According to DFT-HSE06, hexagonal Sr2Pb in P63/mmc, hexagonal has a unit cell volume (Z = 2) of 224.8 Å³ and a volume per atom of 37.47 Å³.

According to r²SCAN+rVV10, triclinic C12H32CuLi2O18 in P1, triclinic has a unit cell volume of 514.1 Å³ and a number of atoms in the cell of 65.

At the GFN1-xTB (tight binding) level, zincblende GaAs in F-43m, cubic shows a unit-cell volume (Z = 4) of 192.8 Å³ and a volume per atom of 24.10 Å³.

At the r²SCAN+rVV10 level, orthorhombic Tl2CaSe2 in Ibam, orthorhombic shows a volume of the conventional unit cell of 629.2 Å³, a number of atoms in the cell of 20 and a volume per atom of 31.46 Å³.

According to DFT-PBE, α′-NaV2O5 has a cell volume of 208.3 Å³ and a number of formula units Z of 2.

According to DFT-PBE, monoclinic Co4NiSi10 in C2/m, monoclinic has a unit cell volume (30 atoms) of 386.7 Å³.

According to DFT-PBEsol, monoclinic ordered Hf0.5Zr0.5Ge0.5Si1.5N4 in Pm, monoclinic has a cell volume (14 atoms) of 173.8 Å³.

At the DFT (LDA) level, tetragonal CaCoSn in P4/nmm, tetragonal (remark: doubtful) shows a volume of the unit cell (Z = 2) of 123.4 Å³.